DFT results

Sc2WOs3 (space group P-3m1)
functional: r²SCAN
density: 14.76 g/cm³
energy above competing phases: -7 meV/atom
cohesive energy: 7.12 eV/atom
states at Fermi level: 0.16 per eV per atom

N₆P₃Ti (space group P1, triclinic)
functional: r2SCAN+rVV10
density: 3.42 g/cm³
energy above competing phases: 40 meV/atom
cohesive energy: 5.20 eV/atom

Mn2Ga (space group P63/mmc)
functional: r²SCAN
density: 6.79 g/cm³
energy above competing phases: 33 meV/atom
cohesive energy: 3.26 eV/atom
states at Fermi level: 0.39 per eV per atom

GeO₆RuSi (space group P3̄1m, trigonal)
functional: r²SCAN
density: 6.21 g/cm³
energy above competing phases: 225 meV/atom
cohesive energy: 5.33 eV/atom